Computed values

Hf2WPt (space group P4/mmm) by r2SCAN meta-GGA → compression modulus 190 GPa
BSF (space group Amm2) by RPA@r²SCAN → formation energy per atom -1.6 eV/atom
YRh2Sn (space group I4/mmm) by vdW-DF2 → theoretical energy band gap 0.0 eV
E-phase Mg3Cr2Al18 by r2SCAN meta-GGA → second-order elastic constant C11 157 GPa, second-order elastic constant C12 53.5 GPa, second-order elastic constant C44 64.6 GPa
SrPdGe2Si (space group I4mm), (100) slab, outermost layer SrPdGe2Si, subsurface SrPdGe2Si by r2SCAN meta-GGA → vacuum work function 3.8 eV
ordered CaHf0.5Ti0.5O3 (space group P21/c), 300 K by r2SCAN meta-GGA → a-axis lattice thermal conductivity 4.2 W/m·K, κL along b 3.9 W/m·K, lattice thermal conductivity κl in the c direction 4.0 W/m·K
WFe4Ir (space group F-43m) by r2SCAN meta-GGA → minimum Fe–Fe interatomic distance 2.35 Å, minimum Fe–Ir interatomic distance 2.77 Å, minimum W–Fe interatomic distance 2.77 Å
Mg5In2Ga (space group I4/mmm), (100) slab, film thickness 11.1 Å by optB88-vdW (remark: doubtful: it includes the strain energy of another functional's geometry) → specific surface energy 0.7 J/m2
MnNi5Al4 (space group P4/mmm) by MACE-MPA-0 (machine-learned potential) → compression modulus 161 GPa
TiMnRh2 (space group P4/mmm) by MVS (remark: not the ground state) → net spin moment 1.2 μ_B/atom
hafnium diselenide (space group Pa-3) by MS2 (remark: doubtful: it includes the strain energy of another functional's geometry) → energy per atom referenced to the Pnma structure 110.9 meV per atom
Cd6Te5S (space group I222) by r2SCAN meta-GGA → cell volume per atom 30 Å³/atom